Simulation summary

r2SCAN meta-GGA predicts that tetragonal Pd3Pt5 in P4/mmm, tetragonal has a B0 of 232 GPa.
AMSET (on HSE06's bands) predicts that Ag2BeGeS4 in I-4 has a photodiode electron mobility μn of 224.6 cm²/Vs and a hole drift mobility in the photodiode of 15.1 cm²/Vs.